Calculated properties

Sr₃ZnAl₄ (space group Pmmn) | r2SCAN meta-GGA | energy above the ground-state hull: 14 meV atom⁻¹ | E_coh: 2.93 eV/atom | Fermi-level density of states: 0.24 per eV per atom | bare linear specific-heat coefficient γb: 4.48 mJ/(mol K²) | density: 3.23 g/cc
wurtzite beryllium telluride (BeTe) | r2SCAN meta-GGA | entropy of lattice vibrations at 50 K: 6.0 J/(mol K) | entropy of lattice vibrations at 100 K: 17.8 J/(mol K) | entropy of lattice vibrations at 200 K: 37.4 J/(mol K) | entropy of lattice vibrations at 298 K: 52.6 J/(mol K) | entropy of lattice vibrations at 600 K: 84.0 J/(mol K) | entropy of lattice vibrations at 1000 K: 108.8 J/(mol K)
BaRhAs₂ (space group Fmm2) | r2SCAN meta-GGA | energy above the ground-state hull: 62 meV atom⁻¹ | E_coh: 4.22 eV/atom | Fermi-level density of states: 0.55 per eV per atom | bare linear specific-heat coefficient γb: 5.12 mJ/(mol K²) | density: 6.66 g/cc
HfTa2AlC2 (space group P63/mmc) | r2SCAN meta-GGA | energy above the ground-state hull: 2 meV atom⁻¹ | E_coh: 7.62 eV/atom | Fermi-level density of states: 0.25 per eV per atom | bare linear specific-heat coefficient γb: 3.48 mJ/(mol K²) | density: 11.94 g/cc | formation energy E_f calculated with spin–orbit coupling (SOC): -0.770 eV/atom
Sr₃MgAl₈ (space group R3m) | r2SCAN meta-GGA | energy above the ground-state hull: 73 meV atom⁻¹ | E_coh: 3.18 eV/atom | Fermi-level density of states: 0.48 per eV per atom | bare linear specific-heat coefficient γb: 13.4 mJ/(mol K²) | density: 3.11 g/cc
CaMg₂Sb₂ (space group P3̄m1), at 2 GPa | PET-OMAD-S (machine-learned potential) | lowest optical phonon frequency at Γ (imaginary shown as negative): 81.80 cm⁻¹ | average linear thermal expansion coefficient at room temperature: 13.50 ×10⁻⁶ K⁻¹ | CTE perpendicular to c at room temperature: 11.11 ×10⁻⁶ K⁻¹ | CTE ∥ c at room temperature: 18.27 ×10⁻⁶ K⁻¹ | Grüneisen parameter at room temperature: 1.321 | heat capacity at room temperature under constant pressure: 119.40 J/(mol K)
TaVSSe₃ (space group P3m1), on the lattice of TaSnSSe3 | PBEsol+DMFT | electronic specific heat coefficient: 29.982 mJ/(mol K²)
Y₅Ge₄ (space group Cmce) | r2SCAN meta-GGA | Cv (T = 50 K): 77.4 J/(mol K) | Cv (T = 100 K): 162.9 J/(mol K) | Cv (T = 200 K): 206.1 J/(mol K) | Cv (T = 298 K): 216.0 J/(mol K) | Cv (T = 600 K): 222.3 J/(mol K) | Cv (T = 1000 K): 224.1 J/(mol K)